Computed values

Formula & Space group & Theory & Result \\
\hline
BaAu2 & Pnma & GGA-PBE & unit cell volume 362.2 Å³; number of atoms in the cell 12; volume per atom 30.18 Å³ \\
Cs$_{4}$Ca$_{4}$AsPSb$_{2}$ & Fmm2 & r²SCAN & unit cell volume 1918 Å³; number of formula units Z 4 \\
InAl$_{3}$Ga$_{2}$Te$_{3}$Se$_{3}$ & Cm & r2SCAN+D3(BJ) & unit cell volume 697.7 Å³; number of formula units Z 2 \\
Cd$_{3}$Ga$_{3}$As$_{3}$SeS$_{2}$ & Cm & SevenNet-0 (machine-learned potential) & unit cell volume (24 atoms) 610.0 Å³ \\
YNiIn & P-62m & r2SCAN+rVV10 & unit cell volume 177.8 Å³; number of formula units Z 3; volume per atom 19.76 Å³ \\
BaRh$_{6}$Si$_{4}$ & P-6m2 & r²SCAN & unit cell volume 166.1 Å³; number of atoms in the cell 11 \\
MgSc2Zn & Cmmm & PET-MAD-S 1.6 (machine-learned potential) & unit cell volume (8 atoms) 166.3 Å³ \\
Mg$_{2}$Cd$_{3}$Se$_{5}$ & I-4m2 & r2SCAN+rVV10 & unit cell volume 548.2 Å³; number of formula units Z 2; volume per atom 27.41 Å³ \\
W3Ge2Si4 & Fmm2 & SevenNet-0 (machine-learned potential) & unit cell volume 512.9 Å³; number of formula units Z 4 \\
Hf12TlC8Sb8 & R-3m & r²SCAN & unit cell volume (hexagonal axes) 1793 Å³; number of atoms in the cell 87 \\
rutile molybdenum(IV) oxide & P4$_{2}$/mnm & SevenNet-l3i5 (machine-learned potential) & unit cell volume 73.07 Å³; number of formula units Z 2 \\
LuAgPF & R3m & PET-MAD-S 1.6+D3(BJ) (machine-learned potential) & unit cell volume (hexagonal axes) 194.6 Å³; number of atoms in the cell 12 \\